Calculated properties

Crystal  Symmetry  Method  Result
CuPSe  Pnma  r2SCAN  free-carrier plasma energy without interband screening 1.55 eV; minimum principal-axis bare plasma energy ħω_p,min 1.20 eV; α_s (opaque sample) 64 %; light transmittance τ_v of a 10 nm layer 40 %; mean imaginary dielectric constant ε₂ due to interband transitions at wavelengths of 800 to 2500 nm 6.7
MgBa4Sb3O12  Im-3m  r2SCAN  free-carrier plasma energy without interband screening 2.47 eV; lowest plasmon frequency 1.24 eV; onset of interband transitions 4.03 eV; optical transparency window width ΔE above the plasmon 2.79 eV; α_s (opaque sample) 79 %; light transmittance τ_v of a 10 nm layer 97 %